| Crystal | Space group | Functional | Remark | Total spin moment per formula unit [μB] |
|---|---|---|---|---|
| cubic LaFeO3 | Pm-3m, No. 221 | r2SCAN | another spin order may be lower | 4.17 |
| PVO4 | Cmmm, No. 65 | PBE+U | - | 0.00 |